We ran r2SCAN meta-GGA on NaCu3MnSe4 (P-43m) and found that its NN Mn–Se separation is 2.36 Å, its NN Cu–Se separation is 2.48 Å and its NN Na–Se separation is 2.69 Å.